rhombohedral Cu$_{6}$RhF$_{12}$ (R-3)
functional: r²SCAN+U
unit cell volume (hexagonal axes, 57 atoms): 668.0 Å³
volume per atom: 11.72 Å³

orthorhombic TaMoNi$_{6}$ (Pmm2)
functional: DFT-r2SCAN
unit cell volume: 93.92 Å³
number of formula units Z: 1

orthorhombic Pd$_{3}$Bi (Pmma)
functional: DFT-r2SCAN
cell volume (16 atoms): 276.3 Å³

tetragonal PbSn$_{4}$Te$_{5}$ (I4/mmm)
functional: PET-MAD-S 1.6 (machine-learned potential)
unit cell volume: 662.0 Å³
number of formula units Z: 2

hexagonal MgV$_{4}$InN$_{2}$ (P-6m2)
functional: MS-B86bl
cell volume (Z = 1): 104.6 Å³

NbTi3N4 (Cmmm)
functional: DFT-r2SCAN
volume of the unit cell (Z = 2): 156.9 Å³

cubic Lu$_{3}$CdN (Pm-3m)
functional: DFT-r2SCAN
unit cell volume (5 atoms): 101.8 Å³

orthorhombic KCuTe (Cmcm)
functional: DFT-HSE06
remark: doubtful: the cell isn't fully relaxed
cell volume: 524.9 Å³
number of formula units Z: 4

Mg3Zn2In (P4/mmm)
functional: MACE-MPA-0 (machine-learned potential)
cell volume V: 118.9 Å³
number of atoms in the cell: 6

triclinic TiWO$_{5}$ (P-1)
functional: r²SCAN+rVV10
cell volume V: 875.0 Å³
number of formula units Z: 10
volume per atom: 12.50 Å³

hexagonal Nb$_{5}$C$_{6}$ (P6$_{3}$/mcm)
functional: PET-OMat-S (machine-learned potential)
unit-cell volume (22 atoms): 268.1 Å³
volume per atom: 12.19 Å³

CuHg2GaSe3S (Cm)
functional: PET-OMat-S (machine-learned potential)
unit cell volume (Z = 2): 407.7 Å³

rhombohedral Ti$_{2}$NbTa$_{2}$C$_{5}$ (R3m)
functional: PET-OMAD-S (machine-learned potential)
volume of the conventional unit cell (hexagonal axes): 316.4 Å³
number of formula units Z: 3
volume per atom: 10.55 Å³

orthorhombic SrCa$_{3}$Se$_{4}$ (Imma)
functional: DFT-PBEsol
conventional cell volume: 849.8 Å³
number of formula units Z: 4

tetragonal Ca$_{2}$Sn$_{2}$SeS$_{3}$ (I4/mmm)
functional: DFT-HSE06
volume of the conventional unit cell (16 atoms): 394.2 Å³

tetragonal Mg$_{6}$InAl (P4/mmm)
functional: DFT-PBEsol
unit-cell volume: 170.8 Å³
number of formula units Z: 1